Calculations on La3MnGaSe7 (space group P63) with r²SCAN+rVV10 and HSE06 (remark: signs depend on the cell's orientation) yield a piezoelectric polarisation per unit strain, e14 of -0.05 C m⁻², a piezoelectric polarisation per unit strain, e15 of 0.13 C m⁻², a piezoelectric polarisation per unit strain, e31 of 0.35 C m⁻² and a piezoelectric polarisation per unit strain, e33 of -1.60 C m⁻².

With r²SCAN+U and HSE06, we obtain for K2MnV2O7 (space group P-421m) (remark: signs depend on the cell's orientation) a piezoelectric polarisation per unit strain, e14 of 0.01 C m⁻² and a piezoelectric polarisation per unit strain, e36 of -0.13 C m⁻².